BaAg4In (space group F-43m, no. 216) by r2SCAN → energy above hull 63 meV/atom, cohesive energy 2.84 eV/atom, states at Fermi level 0.44 per eV per atom, unenhanced Sommerfeld coefficient 6.30 mJ/(mol K²), density 8.34 g/cm³
PdAu2Zn6 (space group Immm, no. 71) by r2SCAN → energy above hull 72 meV/atom, cohesive energy 2.41 eV/atom, states at Fermi level 0.30 per eV per atom, unenhanced Sommerfeld coefficient 6.30 mJ/(mol K²), density 10.17 g/cm³, formation energy with spin-orbit coupling -0.220 eV/atom
Ti3Ta (space group Cmcm, no. 63) by r2SCAN → energy above hull 86 meV/atom, cohesive energy 5.42 eV/atom, states at Fermi level 1.10 per eV per atom, unenhanced Sommerfeld coefficient 10.32 mJ/(mol K²), density 7.71 g/cm³, formation energy with spin-orbit coupling 0.081 eV/atom
LaMgPd2Zn (space group I-4m2, no. 119) by r2SCAN → energy above hull 41 meV/atom, cohesive energy 3.74 eV/atom, states at Fermi level 0.44 per eV per atom, unenhanced Sommerfeld coefficient 5.25 mJ/(mol K²), density 7.24 g/cm³
PdRhSe4 (space group P2/m, no. 10) by r2SCAN+rVV10 → energy above hull 18 meV/atom, cohesive energy 3.92 eV/atom, states at Fermi level 0.27 per eV per atom, unenhanced Sommerfeld coefficient 3.78 mJ/(mol K²), density 7.39 g/cm³
ScCoGe (space group Pnma, no. 62) by r2SCAN → energy above hull 0.0 meV/atom, cohesive energy 4.90 eV/atom, states at Fermi level 0.29 per eV per atom, unenhanced Sommerfeld coefficient 2.07 mJ/(mol K²), density 6.34 g/cm³
Ca4Se3 (space group R-3m, no. 166) by r2SCAN+rVV10 → energy above hull 49 meV/atom, cohesive energy 4.38 eV/atom, states at Fermi level 0.14 per eV per atom, unenhanced Sommerfeld coefficient 2.31 mJ/(mol K²), density 3.29 g/cm³
LaAu4Ge (space group Cmcm, no. 63) by r2SCAN → energy above hull 96 meV/atom, cohesive energy 4.04 eV/atom, states at Fermi level 0.31 per eV per atom, unenhanced Sommerfeld coefficient 4.44 mJ/(mol K²), density 13.36 g/cm³, formation energy with spin-orbit coupling -0.463 eV/atom
MgZrMn4 (space group F-43m, no. 216) by r2SCAN → energy above hull 71 meV/atom, cohesive energy 3.40 eV/atom, states at Fermi level 0.69 per eV per atom, unenhanced Sommerfeld coefficient 9.78 mJ/(mol K²), density 5.62 g/cm³
SrPtAl2 (space group Cmcm, no. 63) by r2SCAN → energy above hull 0.0 meV/atom, cohesive energy 4.55 eV/atom, states at Fermi level 0.45 per eV per atom, unenhanced Sommerfeld coefficient 4.24 mJ/(mol K²), density 6.26 g/cm³, formation energy with spin-orbit coupling -0.884 eV/atom
Y2Mg3Cu9 (space group C222, no. 21) by r2SCAN → energy above hull 67 meV/atom, cohesive energy 3.60 eV/atom, states at Fermi level 0.47 per eV per atom, unenhanced Sommerfeld coefficient 15.5 mJ/(mol K²), density 6.26 g/cm³
LaY5Mg4 (space group P4/mmm, no. 123) by r2SCAN → energy above hull 18 meV/atom, cohesive energy 3.21 eV/atom, states at Fermi level 1.13 per eV per atom, unenhanced Sommerfeld coefficient 26.6 mJ/(mol K²), density 3.85 g/cm³